First-principles data

crystal; symmetry; functional; result
SrVO6P; P2_1/c, no. 14; r²SCAN; "Bader partial charge averaged over Sr sites 1.72 e; Bader partial charge averaged over V sites 2.32 e; Bader partial charge averaged over P sites 3.87 e; Bader partial charge averaged over O sites -1.32 e"
MnMgNa2Cl6; R3, no. 146; r2SCAN+U; "Bader partial charge averaged over Na sites 0.89 e; Bader partial charge averaged over Mg sites 1.75 e; Bader partial charge averaged over Mn sites 1.48 e; Bader partial charge averaged over Cl sites -0.83 e"
IrPd3Te8; C2/m, no. 12; r2SCAN+rVV10; "Bader partial charge averaged over Pd sites -0.17 e; Bader partial charge averaged over Ir sites -0.39 e; Bader partial charge averaged over Te sites 0.11 e"
ordered Mg0.2Zn0.8Se; P3m1, no. 156; r²SCAN; "Bader partial charge averaged over Mg sites 1.65 e; Bader partial charge averaged over Zn sites 0.84 e; Bader partial charge averaged over Se sites -1.00 e"
Tl2ZnSnTe4; I-42m; r2SCAN+rVV10; "Bader partial charge averaged over Tl sites 0.49 e; Bader partial charge averaged over Zn sites 0.59 e; Bader partial charge averaged over Sn sites 0.80 e; Bader partial charge averaged over Te sites -0.59 e"
Ag2MnSnS4; Pmn21; r²SCAN; "Bader partial charge averaged over Ag sites 0.44 e; Bader partial charge averaged over Mn sites 1.23 e; Bader partial charge averaged over Sn sites 1.59 e; Bader partial charge averaged over S sites -0.93 e"
Mo5W4Sc; P4/mmm, no. 123; r²SCAN; "Bader partial charge averaged over Sc sites 1.32 e; Bader partial charge averaged over W sites -0.07 e; Bader partial charge averaged over Mo sites -0.20 e"
NbRuRhGe; I-4m2; r²SCAN; "Bader partial charge averaged over Nb sites 1.35 e; Bader partial charge averaged over Ru sites -0.59 e; Bader partial charge averaged over Rh sites -0.68 e; Bader partial charge averaged over Ge sites -0.07 e"
KCu3F8; C2/m; r²SCAN; "Bader partial charge averaged over K sites 0.90 e; Bader partial charge averaged over Cu sites 1.54 e; Bader partial charge averaged over F sites -0.69 e"
CuCaGe3; C2/m, no. 12; r²SCAN; "Bader partial charge averaged over Ca sites 1.39 e; Bader partial charge averaged over Cu sites -0.28 e; Bader partial charge averaged over Ge sites -0.37 e"
Rh4Ge3Sb; Pm, no. 6; r²SCAN; "Bader partial charge averaged over Rh sites -0.44 e; Bader partial charge averaged over Ge sites 0.40 e; Bader partial charge averaged over Sb sites 0.56 e"
BiAu2Sr2; Immm, no. 71; r2SCAN+rVV10; "Bader partial charge averaged over Sr sites 1.39 e; Bader partial charge averaged over Au sites -1.04 e; Bader partial charge averaged over Bi sites -0.70 e"
YbClF; P4/nmm, no. 129; r²SCAN; "Bader partial charge averaged over Yb sites 1.66 e; Bader partial charge averaged over Cl sites -0.82 e; Bader partial charge averaged over F sites -0.84 e"
Sn2AlPd4Sr; R-3m, no. 166; r²SCAN; "Bader partial charge averaged over Sr sites 1.42 e; Bader partial charge averaged over Pd sites -0.98 e; Bader partial charge averaged over Al sites 1.83 e; Bader partial charge averaged over Sn sites 0.34 e"
La3Zn4Si2; C2/m; r²SCAN; "Bader partial charge averaged over La sites 1.46 e; Bader partial charge averaged over Zn sites -0.50 e; Bader partial charge averaged over Si sites -1.20 e"
RhTi6C4; Cmcm, no. 63; r²SCAN; "Bader partial charge averaged over Ti sites 1.61 e; Bader partial charge averaged over Rh sites -1.92 e; Bader partial charge averaged over C sites -1.93 e"
InAu3Pd6; P2_1/m, no. 11; r²SCAN; "Bader partial charge averaged over Pd sites -0.08 e; Bader partial charge averaged over Au sites -0.11 e; Bader partial charge averaged over In sites 0.83 e"
AgIn5Sn; C2/c; r²SCAN; "Bader partial charge averaged over Ag sites -0.30 e; Bader partial charge averaged over In sites 0.08 e; Bader partial charge averaged over Sn sites -0.11 e"
ordered Na0.5Li0.5CaCl3; R3, no. 146; r2SCAN+rVV10; "Bader partial charge averaged over Na sites 0.88 e; Bader partial charge averaged over Li sites 0.92 e; Bader partial charge averaged over Ca sites 1.61 e; Bader partial charge averaged over Cl sites -0.83 e"
U3Cu3Sb4; I-43d; r²SCAN; "Bader partial charge averaged over U sites 1.48 e; Bader partial charge averaged over Cu sites -0.41 e; Bader partial charge averaged over Sb sites -0.81 e"
CuTi2H2; I4/mmm, no. 139; r²SCAN; "Bader partial charge averaged over Ti sites 1.40 e; Bader partial charge averaged over Cu sites -1.27 e; Bader partial charge averaged over H sites -0.76 e"
MoV2; Fmmm, no. 69; r²SCAN; "Bader partial charge averaged over V sites 0.26 e; Bader partial charge averaged over Mo sites -0.51 e"
AgTeO4; Cccm; r²SCAN; "Bader partial charge averaged over Ag sites 1.09 e; Bader partial charge averaged over Te sites 3.33 e; Bader partial charge averaged over O sites -1.11 e"
GaZnSr6; I4/mmm, no. 139; r²SCAN; "Bader partial charge averaged over Sr sites 0.65 e; Bader partial charge averaged over Zn sites -1.73 e; Bader partial charge averaged over Ga sites -2.14 e"
RuCs2Br5Cl; I4mm, no. 107; r2SCAN+rVV10; "Bader partial charge averaged over Cs sites 0.85 e; Bader partial charge averaged over Ru sites 1.18 e; Bader partial charge averaged over Br sites -0.47 e; Bader partial charge averaged over Cl sites -0.51 e"
DyAsSe; Pnma, no. 62; r²SCAN; "Bader partial charge averaged over Dy sites 1.81 e; Bader partial charge averaged over As sites -0.56 e; Bader partial charge averaged over Se sites -1.24 e"
Y2OBr3; C2/m, no. 12; r2SCAN+rVV10; "Bader partial charge averaged over Y sites 1.94 e; Bader partial charge averaged over O sites -1.49 e; Bader partial charge averaged over Br sites -0.75 e"
HfCrSe4; P2/m, no. 10; r2SCAN+rVV10; "Bader partial charge averaged over Cr sites 1.23 e; Bader partial charge averaged over Hf sites 2.03 e; Bader partial charge averaged over Se sites -0.81 e"
InY2CaN; P4/mmm, no. 123; r²SCAN; "Bader partial charge averaged over Ca sites 1.31 e; Bader partial charge averaged over Y sites 1.59 e; Bader partial charge averaged over In sites -2.46 e; Bader partial charge averaged over N sites -2.04 e"
AlPd5Nb; P4/mmm, no. 123; r²SCAN; "Bader partial charge averaged over Nb sites 1.50 e; Bader partial charge averaged over Pd sites -0.70 e; Bader partial charge averaged over Al sites 1.98 e"
C17H23NO4; P1; r2SCAN+rVV10; "Bader partial charge averaged over C sites 0.17 e; Bader partial charge averaged over H sites 0.09 e; Bader partial charge averaged over O sites -1.07 e; Bader partial charge averaged over N sites -0.57 e"
Ag2GeTe3; Imm2; r2SCAN+rVV10; "Bader partial charge averaged over Ag sites 0.12 e; Bader partial charge averaged over Ge sites 0.44 e; Bader partial charge averaged over Te sites -0.23 e"